{"compound": "SnGe", "space_group": "No. 12", "method": "DFT (PBEsol)", "lowest zone-center optical phonon frequency (negative if imaginary) [cm⁻¹]": 40.09}